Computed values

With r²SCAN, we obtain for Zr11Ni4Au9 (Cmmm) an electrons per atom (filled shells, Zr 4d) of 3.1, a band centre from the Fermi level (filled shells, Zr 4d) of -2.38 eV, an electrons per atom (filled shells, Ni 3d) of 8.8, a band centre from the Fermi level (filled shells, Ni 3d) of -2.50 eV, an electrons per atom (filled shells, Au 5d) of 9.5 and a band centre from the Fermi level (filled shells, Au 5d) of -5.27 eV. With r²SCAN, we obtain for V2Pd6Pt (C2/m) an electrons per atom (filled shells, V 3d) of 3.7, a band centre from the Fermi level (filled shells, V 3d) of -2.03 eV, an electrons per atom (filled shells, Pd 4d) of 9.3, a band centre from the Fermi level (filled shells, Pd 4d) of -3.09 eV, an electrons per atom (filled shells, Pt 5d) of 9.0 and a band centre from the Fermi level (filled shells, Pt 5d) of -3.68 eV. Calculations on Sc4Pt7Ga6 (Im-3m) with r²SCAN yield an electrons per atom (filled shells, Ga 4p) of 2.4 and a band centre from the Fermi level (filled shells, Ga 4p) of -3.47 eV. Calculations on PbHgI2 (R3m) with r2SCAN+rVV10 yield an electrons per atom (filled shells, Pb 6s) of 2.0, a band centre from the valence band top (filled shells, Pb 6s) of -7.49 eV, an electrons per atom (filled shells, Pb 6p) of 1.6, an electrons per atom (filled shells, Hg 5d) of 10, a band centre from the valence band top (filled shells, Hg 5d) of -4.53 eV and an electrons per atom (filled shells, I 5p) of 5.2.